Computed values

Within r2SCAN meta-GGA, cubic Nd3Pd3Bi4 [I-43d] is found to have a unit cell volume of 1032 Å³ and a number of formula units Z of 4.